DFT results

We ran r2SCAN+rVV10 on B₃S₃Br₃ (space group P2₁/c) and found that its electron effective mass along the b axis is 1.8 m0, its electron effective mass at 17° from the normal to the ab plane is 3.6 m0 and its electron effective mass me* at 17° from a is 12 m0.
When MgTe (space group F4̄3m) is calculated with r2SCAN+rVV10, the formation energy per atom is -1.0 eV/atom. As measured, MgTe (wurtzite (B4), P63mc) has a formation enthalpy of -208 kJ/mol (298 K).
We ran r²SCAN on Sc₅Ni₂Ir (space group I4/mcm) and found that its plasma energy is 2.11 eV, its rms electron group velocity at EF is 1.76 ×10⁵ m/s, its resistivity–mean free path product (ρλ) is 22.4 ×10⁻¹⁶ Ω m², its min. plasma freq. is 1.76 eV, its maximum plasma frequency is 2.27 eV and its ρλ product along the best axis is 20.6 ×10⁻¹⁶ Ω m².
When Na₅TlBr₆ (space group C2/m) is calculated with r2SCAN+rVV10 shifted to the HSE06 gap, the direct absorption edge (α = 1 μm⁻¹) is 4.72 eV, the calculated onset energy in excess of the band gap Eg is 0.05 eV, the direct absorption edge (α = 10 μm⁻¹) is 5.10 eV, the 589 nm absorption coefficient due to k-conserving transitions is 0.00 per μm and the ideal solar conversion efficiency of a 0.5 micron thick PV cell without phonon-assisted absorption is 0.0 %.
When La₃GaO₆ (space group Cmc2₁) (evaluated at temperature T = 300 K) is calculated with r²SCAN, the 50% quantile of the κL-weighted phonon frequency distribution is 44 1/cm and the 90% quantile of the κL-weighted phonon frequency distribution is 132 1/cm.
We ran LDA on C6H4N2Se (space group P21/c) (remark: doubtful) and found that its directional harmonic mean hole mass ⟨1/mh*⟩⁻¹ is 3.658 m0.
When a (101̄4)-oriented surface of Li₃Ga₇ (space group R3̄m) is calculated with r²SCAN, the work function Φ is 4.0 eV.
We ran r²SCAN on CaBi₂PdO₆ (space group R3) (evaluated at temperature T = 300 K) and found that its cubic-to-harmonic force ratio in percent at classical thermal displacements is 16, its percent of heat-carrying phonon scattering due to four-phonon processes is 16 and its Wigner coherence term as a percentage of total κL is 25.
When Sr6Zn2Sn (space group Immm) is calculated with r²SCAN, the average volume per atom is 38 Å³ per atom.
When CaNi₂Cu (space group R3m) is calculated with r²SCAN, the width of the energy range where the principal components of Re ε differ in sign is 0.00 eV and the average interband ε₂ between 800 and 2500 nm is 18.
When Sc4Ge2O (space group I4/mmm) is calculated with r²SCAN, the elastic shear modulus is 61.1 GPa, the elastic modulus (E) is 153 GPa, the Poisson coefficient is 0.25, the mass density is 4.46 g/cm³, the incompressibility K is 103 GPa and the universal elastic anisotropy index is 0.26.
We ran r²SCAN on MnFePt₂ (space group P4/mmm) and found that its magnitude of the Mn spin magnetic moment with spin-orbit coupling is 3.97 Bohr magnetons, its magnitude of the Fe spin magnetic moment with spin-orbit coupling is 3.33 Bohr magnetons, its magnitude of the Pt spin magnetic moment with spin-orbit coupling is 0.23 Bohr magnetons and its net μ_spin (SOC) is 3.67 μB per formula unit.
When Ti₂Co₃Al (space group R3̄m) is calculated with HSE06, the lowest ω_opt(Γ) (< 0 if imaginary) is 29.81 1/cm.
We ran r2SCAN with spin–orbit coupling on conduction electrons in RbBS₂ (space group R3̄c) and found that its maximum power factor per unit relaxation time (PF/τ) at 300 K is 12 ×10¹⁰ W/(m K² s), its maximum power factor per unit relaxation time (PF/τ) at 600 K is 15 ×10¹⁰ W/(m K² s) and its maximum power factor per unit relaxation time (PF/τ) at 900 K is 15 ×10¹⁰ W/(m K² s).
We ran r2SCAN+U on Cd₂Mn₃O₈ (space group C2/m) (evaluated at temperature T = 300 K) and found that its median phonon MFP for thermal transport is 64 nm, its median group velocity of heat-carrying phonons is 3.3 km s⁻¹ and its median lifetime of heat-carrying phonons is 19 ps.
We ran HSE06 on LaCuPb (space group P6₃mc) (ε_biax = +1.5% in the (101̄0) plane) and found that its average volume per atom is 26 Å³ per atom.